Simulation summary

Task: estimate the r2SCAN result for Sc4SnBiN [Cmcm].
Answer: first-neighbor distance r(Sc–N) 2.19 Å, first-neighbor distance r(Sc–Sn) 3.02 Å and first-neighbor distance r(Sc–Bi) 3.03 Å

Task: estimate the r2SCAN result for CsHSO4 [P21/c].
Answer: electron DOS effective mass 0.50 m₀, effective density of states for electrons at T = 300 K 8.8e+18 per cm³, E_CB2 − E_CB1 1.47 eV, m_h* 29 m₀, DOS effective mass m*_DOS (holes) 20 m₀ and effective density of states at the valence band edge at 300 K 2.3e+21 per cm³

Task: estimate the MS-PBEl result for Se substituting for O (site 1 of 2) in BaRh4O8 [R-3m] (sublattice concentration 1/16) (remark: doubtful: it includes the strain energy of another functional's geometry).
Answer: substitution energy 1.25 eV

Task: estimate the PBEsol result for LiSrAs [P63/mmc].
Answer: lowest q = 0 optical phonon frequency ν_opt (minus sign if imaginary) 86.98 cm^-1, onset of the high-absorption region (α ≥ 10/μm) 2.081 eV, R(589 nm) 39.58 %, n(589 nm) 4.326, extinction coefficient k at 589 nm 0.524 and n(193 nm) 1.106